1. Rb2TiIBr5 in I4mm: r²SCAN+rVV10 d_NN(Ti–Br) 2.50 Å, d_NN(Ti–I) 2.79 Å, d_NN(Rb–I) 3.72 Å
2. BaSrAgB2S6 in Cm: WC atomic volume 21.6 A^3/atom
3. Cs3NaCr2O8 in P-3m1: r²SCAN+SOC r²SCAN bandgap including SOC 3.33 eV
4. antiperovskite Ni3CuN: r2SCAN atomic volume 10.1 A^3/atom
5. KFeP in P4/nmm: r²SCAN+rVV10 Fe-3d N(E_F) per eV per Fe atom 1.10, P-3p N(E_F) per eV per P atom 0.11
6. Mg8B5N10I in Imma, silicon replacing boron (Si_B), 8h position, fractional coordinates 0, 0.04, 0.65, optimal growth conditions for forming this defect: r²SCAN with HSE06 band edges defect formation energy at the valence band maximum (q = +1) 0.83 eV, defect formation energy at the valence band maximum (q = 0) 3.09 eV, defect formation energy at the valence band maximum (q = -1) 6.23 eV
7. C12H19NNiSi in P-1: r²SCAN+rVV10 shifted to the HSE06 gap n(589 nm) at 41° from the a axis 1.69, refractive index at 589 nm nearly normal to the ac plane 1.78, n(589 nm) at 41° from c 1.96
8. tilasite (CaMg(AsO4)F), oxygen-site vacancy (V_O), 8f site at (0.18, 0.44, 0.92): DD-RSH-CAM (remark: further charges may be stable) charge-state transition level (+2/0) referenced to the VBM 4.64 eV, charge-state transition level (+2/0) under the CBM 4.20 eV